First-principles data

r²SCAN run on (100) Ag4Sr surface (space group I4/mmm), film thickness 4.3 Å finished: surface energy γ = 0.74 J/m2
LDA run on Pd8Cu3 (space group C2/m), (100) surface, 8.3 Å film (remark: doubtful: it includes the strain energy of another functional's geometry) finished: surface energy γ = 2.22 J/m2
optPBE-vdW run on Co2ZnSi (space group P4/mmm), (110) surface, 3.8 Å film (remark: doubtful: it includes the strain energy of another functional's geometry) finished: surface energy γ = 1.91 J/m2
r²SCAN+rVV10 run on (210) orthorhombic MgN2Sn surface finished: surface energy γ = 2.04 J/m2
EAM (force field) run on Co2PtCu2 (space group Immm), (110) surface, 8.4 Å film finished: surface energy γ = 2.10 J/m2
r²SCAN run on Sr2PdGe3 (space group Fmmm), (111) surface finished: surface energy γ = 0.78 J/m2
r²SCAN run on (001) ErRu2Si2 surface (space group I4/mmm) finished: surface energy γ = 1.64 J/m2
r²SCAN run on (11-20) PbSe2Sr surface (space group R-3m), film thickness 8.7 Å finished: surface energy γ = 0.53 J/m2
PBEsol run on (110) Ra2Sn surface (space group Fm-3m), film thickness 9.0 Å finished: surface energy γ = 0.42 J/m2
r²SCAN run on (10-14) F6LiTa surface (space group R-3), outermost layer a half-occupied layer of F, subsurface a half-occupied layer of F and LiTaF2 finished: surface energy γ = 0.25 J/m2
r²SCAN+rVV10 run on (011) CuPS surface (space group Pnma) finished: surface energy γ = 0.63 J/m2
r²SCAN run on (100) cubic Laves phase HfW2 surface finished: surface energy γ = 3.48 J/m2